Simulation summary

When Ca2Ag3Al5 in P-4m2 is calculated with r2SCAN meta-GGA, the formation energy relative to the convex hull is 101 meV/atom, the cohesive energy (E_coh) is 3.29 eV atom⁻¹, the DOS at EF is 0.42 per eV per atom, the unrenormalized Sommerfeld coefficient γ0 is 9.8 mJ/(mol K²) and the density ρ is 4.30 g cm⁻³.